First-principles data

orthorhombic Hf2Fe2In (#65) was studied in DFT (r2SCAN), where its states at Fermi level with spin-orbit coupling equals 0.63 per eV per atom.